Computed values

r²SCAN predicts that Sc2Ti3O9 (C2/c) has a modulus of rigidity (G) of 81 GPa and a tensile modulus of 213 GPa.

r2SCAN+rVV10 predicts that a-La0.66Zr0.34Ox (remark: a learned potential made the glass) has a high-frequency dielectric constant of 4.40 and a static permittivity ε_s of 25.8.

r²SCAN predicts that YPt2Al3 (P6/mmm, #191) has a formation enthalpy of -1.1 eV per atom.

r²SCAN gives Nb2FeSi2 (Immm, #71) a bare Drude plasma energy of 3.32 eV, a lowest unscreened intraband plasma energy over electric-field directions of 3.01 eV, a first (lowest) plasmon energy of 20.61 eV, an α_s (opaque sample) of 45 %, a daylight transmission at 10 nm thickness of 23 % and a width of the hyperbolic frequency range of 0.00 eV.

N12 predicts that AuAlI4 (I-4) has a hole effective mass (harmonic mean over directions) of 1.420 m_e, a G_Hill of 3.19 GPa, a polycrystalline Young's modulus (Hill) of 7.02 GPa, an elastic constant C11 of 6.06 GPa and an elastic constant C12 of -1.19 GPa.

HSE predicts that Tl2GeS3 (P-1, #2) has a calculated smallest direct band-gap energy E_g,dir of 2.43 eV.

r²SCAN predicts that MgAg4Zn2 (I4/mmm) has a main component V_zz of the EFG tensor at Mg of 0.46 ×10²¹ V/m², a Mg-site field-gradient asymmetry parameter of 0.03, an absolute value of eQV_zz/h at the magnesium nucleus of 2.23 MHz, a highest ν_NQR(Mg) of 0.668 MHz, a main component V_zz of the EFG tensor at Ag of 6.07 ×10²¹ V/m² and an Ag-site field-gradient asymmetry parameter of 0.47.

r²SCAN predicts that MgZnIn (F-43m, #216) (remark: metallic, and in good metals electrons carry most of the heat) has a Wiedemann–Franz electronic thermal conductivity at room temperature of 120 W/m-K, a bulk modulus divided by modulus of rigidity of 1.76, a longitudinal wave speed c_L of 4.24 km s⁻¹, a transverse sound velocity of 2.41 km s⁻¹, a v_m of 2.68 km s⁻¹, a Debye temperature T_D of 287 K and a κ_L,min of 0.65 W/m-K.

HSE gives hole transport in ErBi2O4Br (P4/mmm, #123) a maximum S²σ/τ at room temperature for abs(S) ≥ 100 μV/K of 10 ×10¹⁰ W/(m K² s).

r2SCAN+U shifted to the HSE06 gap predicts that Mn3Cr3Sn2O16 (Cm, #8) has a static index of refraction (electronic only) of 2.35, an electronic contribution to the dielectric constant of 5.52, a RI at 589 nm of 2.59, a Δn (long-wavelength limit) of 0.260, a Δn at 589 nm of 0.355 and a direct optical absorption onset E_onset at 1 μm⁻¹ of 2.18 eV.

r2SCAN with HSE06 band edges gives an Ag-site vacancy in AgBi2InS5 (Cmc21, #36) (in the growth environment that most promotes this defect) a defect formation energy ΔH_D,q (q = +1, E_F = E_V) of 0.69 eV and a defect formation energy ΔH_D,q (q = -1, E_F = E_V) of 1.18 eV.

r²SCAN gives Pd6BiTe (P4/mmm, #123) a ħω_p of 3.40 eV, a root-mean-square Fermi velocity of 2.93 ×10⁵ m/s, a λ × ρ_0 of 14.8 ×10⁻¹⁶ Ω m², a plasma frequency along the direction where it is lowest of 2.69 eV, a largest principal value of ω_p of 3.71 eV and a ρ_0λ along the best axis of 13.3 ×10⁻¹⁶ Ω m².

r2SCAN+rVV10 predicts that GeSeS (Pmm2, #25) (at T = 600 K) has a κ_L along a in a single 100 nm grain of 10 W/m-K, an intragrain lattice thermal conductivity along b for a grain size of 100 nm of 7.6 W/m-K and a lattice thermal conductivity along the c axis within a single 100 nm grain of 0.36 W/m-K.

GGA-PBEsol predicts that a neutral N interstitial in Nb4AlB (P4/mcc) (24-atom cell) has a density of states N(E) averaged over approximately E_F ± 0.4 eV of 0.522 states/eV per atom.

r²SCAN gives BaZnGaF7 (P21/c, #14) an energy above the convex hull of 0.0 meV per atom, a cohesive energy (E_coh) of 4.50 eV per atom and a volumetric mass density of 5.14 g/cc.

HSE06 with spin–orbit coupling gives the Hg0.125Zn0.875S0.1875Se0.8125/CdS heterojunction on GaAs(001) a conduction band step from Hg0.125Zn0.875S0.1875Se0.8125 to CdS of -0.522 eV, a valence band step from CdS to Hg0.125Zn0.875S0.1875Se0.8125 of 0.578 eV, a calculated E_g(Hg0.125Zn0.875S0.1875Se0.8125) of 1.986 eV and a calculated E_g(CdS) of 2.043 eV.